According to PBEsol, tetragonal Al5RuCu4 in P4/mmm, #123 (remark: without LO-TO splitting) has a top zone-centre optical mode of 408 cm^-1.
At the r2SCAN level, Ta2In in I4/mmm (remark: without LO-TO splitting) shows a top zone-centre optical mode of 185 cm^-1.